PBEsol predicts that Mo3Ru2Cu3 [Amm2] has a volume per atom of 13.6 Å3/atom.

r²SCAN+U predicts that monoclinic Ag₂Ba₄O₇ [No. 14] has a volume per atom of 17.2 Å3/atom.

r2SCAN gives orthorhombic Zn₂MgLa₂ [No. 65] a volume per atom of 26.5 Å3/atom.

r2SCAN gives rhombohedral Ga₂Zn₂Ir₃ [No. 166] a volume per atom of 15.0 Å3/atom.